Simulation summary

Compound	Symmetry	Theory	Result
K₂ZnSnSeTe₃	Cm	DFT-PBEsol	conventional cell volume (16 atoms) 548.9 Å³
Y₂HfPt₂	P4/mbm	DFT-r2SCAN	conventional cell volume 224.7 Å³; number of formula units Z 2
Tl₂SiF₆	Fm3̄m	DFT-PBEsol	unit cell volume (36 atoms) 598.4 Å³
PtAgO₂	P2/m	vdW-DF2	conventional cell volume (Z = 2) 120.9 Å³
Sn₃PbS₃Se	Pmmm	WC	volume of the conventional unit cell (8 atoms) 202.6 Å³
AgMoPO₄F₂	I4̄	r2SCAN+rVV10	unit-cell volume 1032 Å³; number of formula units Z 8; volume per atom 14.33 Å³
K₄YNp₃O₁₂	Im3̄m	DFT-r2SCAN	volume of the conventional unit cell 620.0 Å³; number of atoms in the cell 40
Li3Eu2NbC4	C2/c	PBE+U	volume of the conventional unit cell 594.8 Å³; number of atoms in the cell 40